[DFT-r2SCAN] Zr7SnNb2C4N6 in Cm, middle pair (remark: doubtful: the reference from which the result counts may be unsound): interaction energy of the pair (negative for attraction) = -0.190 eV
[r2SCAN+D3(BJ)-ATM] triclinic Zn6Mg2S2Te5I in P1, triclinic, closely spaced dopants (remark: doubtful: it includes the strain energy of another functional's geometry): interaction energy of the pair (negative for attraction) = -0.648 eV